We ran r2SCAN+U on BaNiTeO6 in P312 and found that its density is 5.40 g/cm³ and its energy above competing phases is 14 meV/atom. We ran r2SCAN meta-GGA on Bi2BrErO4 in P4/mmm and found that its shear modulus is 43.4 GPa, its Young's modulus is 109 GPa, its Poisson ratio is 0.26, its density is 8.80 g/cm³, its hydrostatic bulk modulus is 68.1 GPa and its universal anisotropy index is 1.5. We ran DFT (PBEsol) on AuCu2In8Pd in I4/mmm and found that its bulk modulus is 76 GPa. We ran r2SCAN, with independent particles on Fe5Ir in Cmmm and found that its film's extinction coefficient k at 193 nm is 1.97 and its film's refractive index n at 193 nm is 1.14.